EAM (force field) run on Mo₂WPt₆CuNi₂ (No. 65) finished: cell volume V = 345.1 Å³, number of atoms in the cell = 24, volume per atom = 14.38 Å³
HSEsol run on V₄MoW₃ (No. 69) finished: cell volume V = 451.7 Å³, number of formula units Z = 4
DFT-r2SCAN run on Pb₃MgHg₂Te₆ (No. 65) finished: cell volume V (24 atoms) = 755.6 Å³
r2SCAN+rVV10 run on half-Heusler ZrPdSn finished: cell volume V = 254.4 Å³, number of atoms in the cell = 12
LAK run on Zr4Ru2N (Fd-3m) finished: cell volume V (112 atoms) = 1964 Å³
r2SCANh run on Ca₂RuH₄ (No. 136) finished: cell volume V = 175.7 Å³, number of formula units Z = 2, volume per atom = 12.55 Å³
DFT-r2SCAN run on Fe2CoNi3 (P2/m) finished: cell volume V (6 atoms) = 66.07 Å³
DFT-r2SCAN run on GdYSc3GaO6(O2)3 (P1) finished: cell volume V (18 atoms) = 203.9 Å³
DFT-PBE run on LaSc₂N₃ (No. 164) finished: cell volume V = 82.07 Å³, number of formula units Z = 1
r2SCAN+rVV10 run on C28H20N6 (P-1) finished: cell volume V = 538.9 Å³, number of formula units Z = 1
PET-MAD-S 1.6 (machine-learned potential) run on rutile germanium dioxide (No. 136) finished: cell volume V (6 atoms) = 55.87 Å³
r2SCAN+rVV10 run on PbSiC₂ (No. 187) finished: cell volume V = 72.79 Å³, number of atoms in the cell = 4, volume per atom = 18.20 Å³